Computed values

crystal, space group, functional, remark, result
Na2Zn2GeSn, P-6m2, HSE, -, volume of the conventional unit cell 128.0 Å³; number of atoms in the cell 6; volume per atom 21.33 Å³
B3NP2, Imm2, r²SCAN, -, volume of the conventional unit cell 115.4 Å³; number of formula units Z 2
CsFeP2O7, P21/c, r2SCAN+U, -, volume of the conventional unit cell 628.3 Å³; number of atoms in the cell 44
BaSrNb2O6, Fm-3m, DFT-LDA, -, volume of the conventional unit cell 517.5 Å³; number of atoms in the cell 40
AcCoC2, Amm2, r²SCAN, -, volume of the conventional unit cell (8 atoms) 117.1 Å³; volume per atom 14.64 Å³
CoMn, P4/mmm, PET-OMat-S (machine-learned potential), doubtful: it relaxed to a cell whose proportions differ from the given one's by over 8%, volume of the conventional unit cell 21.31 Å³; number of formula units Z 1
Ba3Si2GeO9, R-3m, GGA-PBEsol, -, volume of the conventional unit cell (hexagonal axes) 541.0 Å³; number of atoms in the cell 45
Li8NdC, I4/mmm, r2SCAN+rVV10, -, volume of the conventional unit cell 421.2 Å³; number of atoms in the cell 20
TaVCo3Cu, R3m, SOGGA11, -, volume of the conventional unit cell (hexagonal axes) 232.6 Å³; number of atoms in the cell 18
BaB3N3F2, P-1, r2SCAN+rVV10, -, volume of the conventional unit cell 224.6 Å³; number of atoms in the cell 18; volume per atom 12.48 Å³
Sr2NiAlO5, Ima2, PBE+U, -, volume of the conventional unit cell (Z = 4) 482.4 Å³
MgCdZn4O6, Cm, HSE, -, volume of the conventional unit cell (24 atoms) 303.7 Å³
MnAg5Au6, Immm, r²SCAN, -, volume of the conventional unit cell 413.5 Å³; number of formula units Z 2; volume per atom 17.23 Å³
Sc4InBAs6, P3m1, GGA-PBEsol, -, volume of the conventional unit cell 283.0 Å³; number of formula units Z 1
MgCo2O3, C2/m, r²SCAN, -, volume of the conventional unit cell 223.4 Å³; number of formula units Z 4
MoGeSi, I4/mmm, r²SCAN, -, volume of the conventional unit cell 181.3 Å³; number of atoms in the cell 12; volume per atom 15.11 Å³